Calculated properties

Formula  Symmetry  Method  Result
triclinic CuAgGa2S2Se2  P1, #1  MACE-MPA-0 (machine-learned potential)  lowest optical phonon at the zone centre (negative if imaginary) 48.70 cm⁻¹
orthorhombic Ca3MnN4  Pnma, #62  DFT-r2SCAN  log moment slope with log volume 0.40